Simulation summary

r²SCAN gives Mg7In2Ga (space group P3m1) (remark: metallic, and in good metals electrons carry most of the heat) a bulk over shear modulus of 2.45, a longitudinal sound speed of 4.45 km/s, a transverse sound speed of 2.28 km/s, a mean sound speed of 2.56 km/s, a Debye temperature of 267 K and a minimum lattice thermal conductivity of 0.62 W/(m K). r²SCAN gives MgBe2As2 (space group P-3m1) a bulk over shear modulus of 1.56, a longitudinal sound speed of 6.15 km/s, a transverse sound speed of 3.61 km/s, a mean sound speed of 4.01 km/s, a Debye temperature of 475 K and a minimum lattice thermal conductivity of 1.2 W/(m K). r²SCAN predicts that Rh3Te4 (space group C2/m) (remark: metallic, and in good metals electrons carry most of the heat) has a bulk over shear modulus of 2.31, a longitudinal sound speed of 4.06 km/s, a transverse sound speed of 2.13 km/s, a mean sound speed of 2.38 km/s, a Debye temperature of 252 K and a minimum lattice thermal conductivity of 0.59 W/(m K). r²SCAN predicts that AgZnF3 (space group R-3) has a bulk over shear modulus of 7.57, a longitudinal sound speed of 4.14 km/s, a transverse sound speed of 1.39 km/s, a mean sound speed of 1.58 km/s, a Debye temperature of 196 K and a minimum lattice thermal conductivity of 0.67 W/(m K). r²SCAN gives MgZn3Ga2 (space group Immm) (remark: metallic, and in good metals electrons carry most of the heat) a bulk over shear modulus of 3.06, a longitudinal sound speed of 4.11 km/s, a transverse sound speed of 1.96 km/s, a mean sound speed of 2.21 km/s, a Debye temperature of 256 K and a minimum lattice thermal conductivity of 0.68 W/(m K). r²SCAN+rVV10 predicts that NbIrSe4 (space group Cm) has a bulk over shear modulus of 2.11, a longitudinal sound speed of 3.12 km/s, a transverse sound speed of 1.68 km/s, a mean sound speed of 1.88 km/s, a Debye temperature of 200 K and a minimum lattice thermal conductivity of 0.46 W/(m K). r²SCAN gives Ag5Al4 (space group C2/m) (remark: metallic, and in good metals electrons carry most of the heat) a bulk over shear modulus of 3.16, a longitudinal sound speed of 4.47 km/s, a transverse sound speed of 2.11 km/s, a mean sound speed of 2.38 km/s, a Debye temperature of 278 K and a minimum lattice thermal conductivity of 0.75 W/(m K). r²SCAN predicts that CaLa2SnO6 (space group R3) has a bulk over shear modulus of 1.96, a longitudinal sound speed of 5.38 km/s, a transverse sound speed of 2.96 km/s, a mean sound speed of 3.30 km/s, a Debye temperature of 403 K and a minimum lattice thermal conductivity of 1.1 W/(m K). r²SCAN predicts that ordered ScGa0.2Al0.8 (space group P4/mmm) (remark: metallic, and in good metals electrons carry most of the heat) has a bulk over shear modulus of 1.85, a longitudinal sound speed of 6.33 km/s, a transverse sound speed of 3.55 km/s, a mean sound speed of 3.95 km/s, a Debye temperature of 440 K and a minimum lattice thermal conductivity of 1.0 W/(m K). r²SCAN predicts that InSnO2 (space group R-3m) (remark: metallic, and in good metals electrons carry most of the heat) has a bulk over shear modulus of 2.55, a longitudinal sound speed of 5.13 km/s, a transverse sound speed of 2.60 km/s, a mean sound speed of 2.92 km/s, a Debye temperature of 346 K and a minimum lattice thermal conductivity of 0.91 W/(m K). r²SCAN predicts that SrLa2O4 (space group Fd-3m) has a bulk over shear modulus of 2.91, a longitudinal sound speed of 5.16 km/s, a transverse sound speed of 2.50 km/s, a mean sound speed of 2.81 km/s, a Debye temperature of 311 K and a minimum lattice thermal conductivity of 0.78 W/(m K). r²SCAN predicts that Zr6BCl14 (space group Cmce) has a bulk over shear modulus of 1.52, a longitudinal sound speed of 3.72 km/s, a transverse sound speed of 2.20 km/s, a mean sound speed of 2.44 km/s, a Debye temperature of 248 K and a minimum lattice thermal conductivity of 0.52 W/(m K). r²SCAN predicts that Mn3FeTe6 (space group R3) (remark: metallic, and in good metals electrons carry most of the heat) has a bulk over shear modulus of 2.23, a longitudinal sound speed of 3.42 km/s, a transverse sound speed of 1.81 km/s, a mean sound speed of 2.03 km/s, a Debye temperature of 204 K and a minimum lattice thermal conductivity of 0.45 W/(m K). r²SCAN predicts that VMoNi2 (space group P4/mmm) (remark: metallic, and in good metals electrons carry most of the heat) has a bulk over shear modulus of 2.42, a longitudinal sound speed of 6.45 km/s, a transverse sound speed of 3.33 km/s, a mean sound speed of 3.73 km/s, a Debye temperature of 482 K and a minimum lattice thermal conductivity of 1.4 W/(m K). r²SCAN gives Zr3NiRh2Zn3 (space group P-62m) (remark: metallic, and in good metals electrons carry most of the heat) a bulk over shear modulus of 3.64, a longitudinal sound speed of 4.97 km/s, a transverse sound speed of 2.23 km/s, a mean sound speed of 2.51 km/s, a Debye temperature of 295 K and a minimum lattice thermal conductivity of 0.81 W/(m K). r²SCAN predicts that Ca2Bi2O5 (space group P21/c) has a bulk over shear modulus of 2.00, a longitudinal sound speed of 3.84 km/s, a transverse sound speed of 2.10 km/s, a mean sound speed of 2.34 km/s, a Debye temperature of 278 K and a minimum lattice thermal conductivity of 0.71 W/(m K).